Computed values

We ran r2SCAN+rVV10 on C12H12N10NiO4S2 (space group P-1, no. 2) and found that its computed bandgap is 2.55 eV.
We ran r²SCAN on Sc2MnAl (space group P4/mmm, no. 123) and found that its reflectance at 450 nm is 46 %, its reflectance at 550 nm is 48 %, its reflectance at 633 nm is 47 % and its reflectance at 650 nm is 47 %.